[DFT (PBEsol)] cubic perovskite potassium metatantalate, under uniaxial strain of -4.5% in the [001] direction, other dimensions fixed: ΔE vs. the undeformed cell = 43.86 meV/atom, axial stress under uniaxial loading (tensile positive) = -26.20 GPa